{"compound": "triclinic ZrTlPS5", "space_group": "P-1", "method": "r²SCAN+rVV10", "electron band mass [m₀]": 1.30}
{"compound": "trigonal PdMnTeO6", "space_group": "P-31c", "method": "r²SCAN+U", "electron band mass [m₀]": 5.40}
{"compound": "Tl2AcScTe4", "space_group": "P2/m", "method": "r²SCAN+rVV10", "electron band mass [m₀]": 0.74}
{"compound": "CsKCdCl4", "space_group": "P21/m", "method": "r²SCAN+rVV10", "electron band mass [m₀]": 0.54}
{"compound": "pyrite-type platinum dinitride", "system": "-1.5% biaxial (111) strain at constant perpendicular cell length", "method": "r2SCAN", "electron band mass [m₀]": 0.65}
{"compound": "trigonal Cd4Zn2SeTe5", "space_group": "P3m1", "method": "HSE06", "electron band mass [m₀]": 0.11}
{"compound": "triclinic C12H10P2Te2", "space_group": "P1", "method": "r²SCAN+D3(BJ)", "electron band mass [m₀]": 2.35}
{"compound": "orthorhombic Hg5MgS6", "space_group": "C222", "method": "r2SCAN", "electron band mass [m₀]": 0.06}
{"compound": "triclinic U3O10H2", "space_group": "P-1", "method": "r2SCAN", "electron band mass [m₀]": 23.00}
{"compound": "monoclinic Ga2BaAs2", "space_group": "P2_1/c", "method": "HSE06 + SOC", "electron band mass [m₀]": 0.46}
{"compound": "FrMnAlF6", "space_group": "Imma", "method": "r²SCAN+U", "electron band mass [m₀]": 0.46}
{"compound": "36H-SiC", "space_group": "P3m1", "system": "-0.75% biaxial strain in the (0001) plane", "method": "HSE06", "electron band mass [m₀]": 0.49, "lab value": "unstrained SiC (α, wurtzite, P63mc): electron mass = 0.6 m_e"}
{"compound": "monoclinic SnPb2SrTe3S", "space_group": "Pm", "method": "PBEsol", "remark": "doubtful", "electron band mass [m₀]": 0.29}
{"compound": "orthorhombic K4SiGeP4", "space_group": "I222", "method": "r2SCAN", "electron band mass [m₀]": 1.01}
{"compound": "CaScF5", "space_group": "C2/c", "method": "r2SCAN", "electron band mass [m₀]": 14.00}
{"compound": "monoclinic Zn4CdSeTe4", "space_group": "Cm", "system": "sheared by +2.4% between the [0001] and [1-100] axes", "method": "r2SCAN", "electron band mass [m₀]": 0.13}
{"compound": "orthorhombic C4H7NO5", "space_group": "P2_12_12_1", "method": "r²SCAN+rVV10", "electron band mass [m₀]": 7.00}
{"compound": "KTl2AlF6", "space_group": "Fm-3m", "method": "mTASK", "electron band mass [m₀]": 0.64}
{"compound": "monoclinic WFe2Sr3O9", "space_group": "C2/m", "method": "r²SCAN+U", "electron band mass [m₀]": 2.10}
{"compound": "Sr4NiO6", "space_group": "R-3c", "method": "r²SCAN+U", "electron band mass [m₀]": 3.90}
{"compound": "monoclinic RhZnAc2O6", "space_group": "P2_1/c", "method": "r2SCAN", "electron band mass [m₀]": 11.00}
{"compound": "cubic U3MgK4O12", "space_group": "Im-3m", "method": "r2SCAN", "electron band mass [m₀]": 45.00}
{"compound": "monoclinic CuAuRb2Se2", "space_group": "C2/m", "method": "PBEsol+D3(BJ)", "electron band mass [m₀]": 0.33}
{"compound": "rhombohedral YCsTe2", "space_group": "R3m", "method": "PBEsol", "electron band mass [m₀]": 0.47}
{"compound": "monoclinic PbSr4Te3Se2", "space_group": "Cm", "method": "TASK", "remark": "doubtful", "electron band mass [m₀]": 0.21}
{"compound": "BaMnBr4", "space_group": "I41/amd", "method": "r²SCAN+U+rVV10", "electron band mass [m₀]": 1.60}
{"compound": "orthorhombic Sn4Ca4Ba3", "space_group": "Immm", "method": "r2SCAN", "electron band mass [m₀]": 0.38}
{"compound": "gamma-tin(II) fluoride", "method": "r2SCAN", "electron band mass [m₀]": 0.71}
{"compound": "trigonal WBiYO6", "space_group": "P-31c", "method": "r2SCAN", "electron band mass [m₀]": 0.82}
{"compound": "rhombohedral VBaF6", "space_group": "R-3", "method": "r2SCAN", "remark": "doubtful", "electron band mass [m₀]": 8.49}
{"compound": "monoclinic LaSiP3", "space_group": "P2_1/c", "method": "r2SCAN", "electron band mass [m₀]": 0.52}
{"compound": "muriate of potash", "system": "in the TlCl lattice", "method": "LDA", "electron band mass [m₀]": 0.42, "lab value": "unstrained KCl (Fm-3m): electron mass = 0.922 m_e (polaron mass, low temperature, cyclotron resonance)"}